According to r2SCAN+rVV10, monoclinic potassium trichlorogermanate (space group P21/m, #11) has a volume of the conventional unit cell of 276.4 Å³, a number of formula units Z of 2 and a volume per atom of 27.64 Å³.
At the HSE06 level, TaTcO4 (space group I41md) shows a unit-cell volume (Z = 4) of 271.4 Å³ and a volume per atom of 11.31 Å³.